Crystal	Space group	Case	Theory	O adsorption energy (BEEF-vdW) [eV]
Mn3Sn2	Pnma	(001) surface	BEEF-vdW, on RPBE's structures	-1.03